Computed values

compound, symmetry, theory, remark, result
PbNi2Sn2O7, I4/mmm, optPBE-vdW, not the ground state, unit cell volume (Z = 2) 299.7 Å³
hexagonal GaBNAs, "P-6m2, #187", r²SCAN+D3(BJ), -, unit cell volume 70.02 Å³; number of atoms in the cell 4
monoclinic Ti2ZrPb3O9, "Pm, #6", GGA-PBEsol, -, unit cell volume 197.8 Å³; number of atoms in the cell 15; volume per atom 13.19 Å³
orthorhombic Zn5Te4S, "Imm2, #44", r²SCAN+rVV10, -, unit cell volume 523.2 Å³; number of formula units Z 2